non-crystalline Si<sub>3</sub>N<sub>4</sub>, substitutional rhodium impurity at the silicon site by HSE06 (remark: this method missed its lab check in oxides; a learned potential made the glass; often inside a band) => SD of vertical charge transition level from E<sub>VBM</sub> across defect sites (q: -2 → -3) 1.22 eV
Ti<sub>5</sub>NbFe<sub>6</sub> (Immm) by r2SCAN => cell volume per atom 13.7 Å³ per atom